Computed values

| formula | space group | system | method | binding energy from the Fermi level [eV] | binding energy shift [eV] | initial state part of the shift [eV] | screening part of the shift [eV] |
|---|---|---|---|---|---|---|---|
| BaN2 | C2/c | Ba 3d core level, reference: barium, in space group 229 | r2SCAN meta-GGA | 779.78 | -0.72 | -1.35 | 0.64 |